First-principles data

DFT-r2SCAN run on Fr2ZnF5 (P4/mmm) finished: effective mass of holes in the c direction = 0.91 m_e
DFT-r2SCAN run on CuGa2O(SeO3)3 (Pmna) finished: hull distance = 11 meV atom⁻¹, cohesive energy = 4.04 eV/atom, volumetric mass density = 4.71 g/cc
r2SCAN with HSE06 band edges run on hafnon (HfSiO4), Hf vacancy finished: zero-phonon transition energy for electron capture by the q = -3 defect = 4.72 eV, Franck–Condon relaxation energy on electron trapping by the -3 charge state = 1.41 eV, average phonon energy for electron capture in charge state -3 = 81 meV, lower-bound Huang-Rhys factor for capture of an electron by the defect with charge -3 = 17.5, classical energy barrier to non-radiative electron capture by the defect in charge state -3 = 1.94 eV, luminescence peak if a centre of charge -3 captures an electron radiatively = 3.31 eV
HSE12s run on TaNbS4 (P-3m1), +2% biaxial strain in the (0001) plane, other dimensions held finished: D(E) averaged from about 0.4 eV below to about 0.4 eV above EF = 0.616 states/eV per atom
DFT-r2SCAN run on Fe2TaGe (Fm-3m) (remark: metallic, and in good metals electrons carry most of the heat) finished: bulk-to-shear modulus ratio = 1.94, P-wave velocity VP = 5.30 km/s, shear sound velocity = 2.93 km/s, average sound velocity = 3.26 km/s, Debye temperature (ΘD) = 413 K, κL,min = 1.1 W/(m K)
r2SCAN+rVV10 with HSE06 band edges run on CuMgInTe3 (Cm), Zn on Cu's site finished: (+1/0) defect level above the top of the valence band = 1.40 eV, (+1/0) defect level below the bottom of the conduction band = 0.02 eV
DFT-r2SCAN run on SrAuIn5 (P4/mmm) finished: reflectivity at 450 nm = 69 %, reflectivity at 550 nm = 72 %, reflectivity at 633 nm = 74 %, reflectivity at 650 nm = 74 %
SevenNet-0 (machine-learned potential) run on La2Ru3Pt (R-3m) finished: E_f = -0.39 eV/atom
r2SCAN with HSE06 band edges run on BaGe4O9 (P321), interstitial H (remark: The perfect crystal gains by a distortion that a defect or a carrier set off in another calculation, so it is probably unstable at 0 K, and these numbers are for the undistorted form) finished: (+1/-1) defect level above the top of the valence band = 4.19 eV, (+1/-1) defect level below the bottom of the conduction band = 1.01 eV
DFT-r2SCAN run on Na4BiPu3S8 (R-3m), at 300 K finished: lattice component of thermal conductivity (κl) = 2.2 W/(m K), κL (isotopically pure) = 2.2 W/(m K), lattice thermal conductivity of a polycrystal with 100 nm grains = 1.5 W/(m K), phonon thermal diffusivity Dph = 1.3 mm²/s, CV per unit volume = 1.64 MJ/(m³ K), anharmonic linewidth/frequency (heat-capacity-weighted, %) = 3.3
r2SCAN+U+rVV10 run on K4MnCl6 (Im-3m) finished: volume per atom = 30.9 Å³ per atom
DFT-r2SCAN run on V3W2B4C3 (P-6m2) finished: volumetric mass density = 9.42 g/cc, E_hull (compound itself excluded from the hull) = 82 meV atom⁻¹, cohesive energy = 6.95 eV/atom, DOS(EF) = 0.36 per eV per atom
DFT-r2SCAN run on Cd2ZnPuO6 (R3) finished: elastic stiffness C15 = 3.0 GPa
DFT-PBEsol run on HfPd2Co (P4/mmm) finished: atomic orbital magnetic moment (most magnetic element) = 0.057 Bohr magnetons
HSE12s run on TiV2W (Immm), -2% biaxial strain in the (100) plane finished: theoretical bandgap energy = 0.00 eV
r2SCAN+rVV10 run on Sr6AlSb2 (P-62m) finished: E_f = -0.74 eV/atom
HSE06+D3 run on zinc-blende AlP (F-43m) finished: E_f = -0.68 eV/atom; vs experimental value: formation enthalpy = -39.8 kcal/mol (298 K)
r2SCAN+SOC run on Fe4Co3 (R-3m) finished: spin magnetization μ₀M = 2.46 T
r2SCAN with HSE06 band edges run on chalcopyrite CaGeN2, N vacancy (remark: The perfect crystal gains by a distortion that a defect or a carrier set off in another calculation, so it is probably unstable at 0 K, and these numbers are for the undistorted form) finished: no. of unpaired e⁻ (charge +3) = 0.00, no. of unpaired e⁻ (charge +2) = 1, no. of unpaired e⁻ (charge +1) = 0.00, no. of unpaired e⁻ (charge 0) = 1, no. of unpaired e⁻ (charge -1) = 0.00
DFT-r2SCAN run on AgTeOF3 (P4_2/n) finished: Ag 4d electron count per atom (filled states) = 10, DOS-weighted average of E − E_VBM over occupied Ag 4d states = -0.99 eV, Te 5s electron count per atom (filled states) = 1.5, DOS-weighted average of E − E_VBM over occupied Te 5s states = -8.87 eV, Te 5p electron count per atom (filled states) = 1.7, DOS-weighted average of E − E_VBM over occupied Te 5p states = -5.34 eV
r2SCAN+rVV10 run on Ca5Bi2 (C2/c) finished: theoretical band gap with SOC = 0.00 eV
r2SCAN+rVV10 run on Na2ZnSn2S6 (Fdd2), at 300 K finished: size of cubic forces relative to harmonic forces in per cent for classical thermal motion = 20, % of heat-carrying phonon scattering from 4ph processes = 29, coherences' conductivity κC as a percentage of total lattice thermal conductivity = 45
r2SCAN+SOC run on CsAu3S2 (P-3m1), hole transport finished: Seebeck coefficient S at T = 600 K and doping concentration 1e+18 cm⁻³ = 595 μV K⁻¹, Seebeck coefficient S at T = 600 K and doping concentration 1e+19 cm⁻³ = 398 μV K⁻¹, Seebeck coefficient S at T = 600 K and doping concentration 1e+20 cm⁻³ = 209 μV K⁻¹, Seebeck coefficient S at T = 600 K and doping concentration 1e+21 cm⁻³ = 74 μV K⁻¹
r2SCAN+rVV10 run on Cr2RuSb6 (I4/mcm) finished: E_f = 0.04 eV/atom